Computed values

Within r²SCAN, CaNi$_4$Cu$_8$ in No. 139 is found to have a width of hyperbolic range of 0.00 eV and a mean interband ε2 from 800 to 2500 nm of 42.
Cs$_2$RbPa$_2$O$_7$ in No. 139 was studied in r²SCAN, where its width of hyperbolic range equals 0.05 eV and its mean interband ε2 from 800 to 2500 nm equals 3.1.
Within r²SCAN, Ca$_2$LaZn$_4$ in No. 71 is found to have a width of hyperbolic range of 0.00 eV and a mean interband ε2 from 800 to 2500 nm of 42.
Within r2SCAN+rVV10, CsCuPaS$_4$ in No. 11 is found to have a width of hyperbolic range of 0.63 eV and a mean interband ε2 from 800 to 2500 nm of 1.8.
La$_2$Ir$_3$AgSn$_4$ in No. 115 was studied in r²SCAN, where its width of hyperbolic range equals 0.00 eV and its mean interband ε2 from 800 to 2500 nm equals 39.
Ta$_2$NbPt$_3$ in No. 51 was studied in r²SCAN, where its width of hyperbolic range equals 0.00 eV and its mean interband ε2 from 800 to 2500 nm equals 48.
Within r2SCAN+rVV10, ThPo$_2$Cl$_2$ in No. 12 is found to have a width of hyperbolic range of 1.13 eV and a mean interband ε2 from 800 to 2500 nm of 7.3.
Within r²SCAN, Li$_3$Mg$_4$Cu in No. 123 is found to have a width of hyperbolic range of 0.00 eV and a mean interband ε2 from 800 to 2500 nm of 10.
Hf$_6$ZrIn in No. 38 was studied in r²SCAN, where its width of hyperbolic range equals 0.00 eV and its mean interband ε2 from 800 to 2500 nm equals 49.
WGa$_{12}$Al$_6$ in No. 148 was studied in r²SCAN, where its width of hyperbolic range equals 0.00 eV and its mean interband ε2 from 800 to 2500 nm equals 73.
Within r²SCAN, SrCuGa$_4$ in No. 63 is found to have a width of hyperbolic range of 0.00 eV and a mean interband ε2 from 800 to 2500 nm of 63.
ScTaRh$_2$ in No. 123 was studied in r²SCAN, where its width of hyperbolic range equals 0.00 eV and its mean interband ε2 from 800 to 2500 nm equals 32.
Pu2TcAu in P4/mmm was studied in r²SCAN, where its width of hyperbolic range equals 0.00 eV and its mean interband ε2 from 800 to 2500 nm equals 49.
Within r²SCAN, Yb$_2$In in No. 62 is found to have a width of hyperbolic range of 0.00 eV and a mean interband ε2 from 800 to 2500 nm of 32.
Within r²SCAN, SrNi2P2 in I4/mmm is found to have a width of hyperbolic range of 0.00 eV and a mean interband ε2 from 800 to 2500 nm of 22.
PdGa$_4$ in No. 114 was studied in r²SCAN, where its width of hyperbolic range equals 0.00 eV and its mean interband ε2 from 800 to 2500 nm equals 66.
CuAgAl$_2$ in No. 63 was studied in r²SCAN, where its width of hyperbolic range equals 0.00 eV and its mean interband ε2 from 800 to 2500 nm equals 50.
Y$_2$PtZn in No. 11 was studied in r²SCAN, where its width of hyperbolic range equals 0.00 eV and its mean interband ε2 from 800 to 2500 nm equals 42.
BaYMg$_2$Au$_4$ in No. 166 was studied in r²SCAN, where its width of hyperbolic range equals 0.00 eV and its mean interband ε2 from 800 to 2500 nm equals 31.
Ca$_2$PtCu in No. 38 was studied in r²SCAN, where its width of hyperbolic range equals 0.00 eV and its mean interband ε2 from 800 to 2500 nm equals 19.
Within r²SCAN, La$_8$CuZn$_2$ in No. 12 is found to have a width of hyperbolic range of 0.00 eV and a mean interband ε2 from 800 to 2500 nm of 56.
CaMgZn in No. 57 was studied in r²SCAN, where its width of hyperbolic range equals 0.00 eV and its mean interband ε2 from 800 to 2500 nm equals 50.
Within r²SCAN, Sc4InGeC2 in P-6m2 is found to have a width of hyperbolic range of 0.52 eV and a mean interband ε2 from 800 to 2500 nm of 14.
MgPd$_2$In in No. 123 was studied in r²SCAN, where its width of hyperbolic range equals 0.00 eV and its mean interband ε2 from 800 to 2500 nm equals 5.5.
CaY$_2$Ga$_2$ in No. 127 was studied in r²SCAN, where its width of hyperbolic range equals 0.00 eV and its mean interband ε2 from 800 to 2500 nm equals 30.
Ba2Pd4PtBi3 in P-4m2 was studied in r2SCAN+rVV10, where its width of hyperbolic range equals 0.00 eV and its mean interband ε2 from 800 to 2500 nm equals 26.
Ag3Au3Sn2 in C2/m was studied in r²SCAN, where its width of hyperbolic range equals 0.00 eV and its mean interband ε2 from 800 to 2500 nm equals 45.
Within r²SCAN, Ni8Ge2Si in C2/m is found to have a width of hyperbolic range of 0.00 eV and a mean interband ε2 from 800 to 2500 nm of 39.
Ba3Au4Sn4 in Immm was studied in r²SCAN, where its width of hyperbolic range equals 0.00 eV and its mean interband ε2 from 800 to 2500 nm equals 33.
Within r²SCAN, YPt$_2$Al in No. 194 is found to have a width of hyperbolic range of 0.00 eV and a mean interband ε2 from 800 to 2500 nm of 39.
CaPd$_2$In$_2$ in No. 129 was studied in r²SCAN, where its width of hyperbolic range equals 0.00 eV and its mean interband ε2 from 800 to 2500 nm equals 41.
Pd$_6$As$_2$Se in No. 12 was studied in r²SCAN, where its width of hyperbolic range equals 0.00 eV and its mean interband ε2 from 800 to 2500 nm equals 40.